Simulation summary

- NaTl2Ag3S3 (space group P63/mmc): r²SCAN+rVV10 cell volume (18 atoms) 400.7 Å³